Computed values

Calculations on α-SnS (Pnma) (-3.6% biaxial strain in the (010) plane, other dimensions held) with PBEsol (remark: doubtful: it relaxed to a cell whose proportions differ from the given one's by over 8%) yield a strain energy Es of 20.06 meV/atom and an average in-plane normal stress (+ tensile, − compressive) of -4.051 GPa.

With LDA, we obtain for a two-dimensional structure of AgF (argentous fluoride) (-2% biaxial strain in its plane) a strain energy Es of 3.482 meV/atom and an average in-plane stress σ2D (+ tensile, − compressive) of -0.926 N/m.

With MACE-MPA-0 (machine-learned potential), we obtain for Bi2GeO5 (Cmc21) (-3% biaxial strain in the (001) plane) a strain energy Es of 14.66 meV/atom and an average in-plane normal stress (+ tensile, − compressive) of -5.368 GPa.

Calculations on PdAl₂ (Fm3̄m) (-1% biaxial strain in the (110) plane) with MEAM (force field) yield a strain energy Es of 1.166 meV/atom and an average in-plane normal stress (+ tensile, − compressive) of -1.235 GPa.

Calculations on Zr2SnS2Se4 (P3m1) (+2.4% uniaxial strain along [11-20], other dimensions held) with LDA yield a strain energy Es of 4.770 meV/atom and a σ (uniaxial, tension positive) of 2.771 GPa.

Calculations on rock-salt magnesium monoxide (+1.5% shear strain between [001] and [110]) with PET-MAD-S 1.6 (machine-learned potential) yield a strain energy Es of 1.035 meV/atom and a shear stress τ of 2.370 GPa.

Calculations on Rh₇Al (Fm3̄m) (-1.5% biaxial strain in the (001) plane) with PET-MAD-S 1.6 (machine-learned potential) yield a strain energy Es of 7.625 meV/atom and an average in-plane normal stress (+ tensile, − compressive) of -6.145 GPa.

With r²SCAN, we obtain for chalcopyrite copper indium selenide (-0.8% uniaxial strain along [110]) a strain energy Es of 0.315 meV/atom and a σ (uniaxial, tension positive) of -0.520 GPa.

With PET-MAD-S 1.6+D3(BJ) (machine-learned potential), we obtain for GeAsSe (Pnna) (+3% uniaxial strain along [100]) a strain energy Es of 3.566 meV/atom and a σ (uniaxial, tension positive) of 1.535 GPa.

With SevenNet-l3i5+D3(BJ) (machine-learned potential), we obtain for In2SeS (P-6m2) (-1% biaxial strain in the (0001) plane) a strain energy Es of 1.642 meV/atom and an average in-plane normal stress (+ tensile, − compressive) of -0.951 GPa.

Calculations on stannite copper cadmium germanium selenide (I4̄2m) (-0.8% uniaxial strain along [100]) with PBEsol yield a strain energy Es of 0.176 meV/atom and a σ (uniaxial, tension positive) of -0.310 GPa.

With r²SCAN, we obtain for In₂S₃ (diindium trisulfide) (Imm2) (+2% uniaxial strain along [100], other dimensions held) a strain energy Es of 2.287 meV/atom and a σ (uniaxial, tension positive) of 1.429 GPa.